DFT results

| Compound | Symmetry | Theory | Energy above hull [meV/atom] | Cohesive energy [eV/atom] | Density [g/cm³] |
|---|---|---|---|---|---|
| N8Si5Sr2 | Pmn21 | r²SCAN | 0.0 | 5.74 | 3.90 |